We ran MACE-MPA-0 (machine-learned potential) on Cu2O (Pn-3m) and found that its cell volume is 79.05 Å³, its number of atoms in the cell is 6 and its volume per atom is 13.17 Å³.
We ran HSE06 hybrid DFT on Heusler Ni2MnSb and found that its cell volume is 222.4 Å³ and its number of formula units Z is 4.
When Ga7As2Sb5 (R3m) is calculated with DFT-LDA, the volume of the conventional unit cell (hexagonal axes, 42 atoms) is 1101 Å³.
We ran r2SCAN meta-GGA on PtRu5Sc6 (Cmmm) and found that its conventional cell volume is 394.1 Å³ and its number of formula units Z is 2.